Calculated properties

With DFT (r2SCAN), we obtain for LiMnCrBr₆ [R3] a volume of 26 Å³/atom.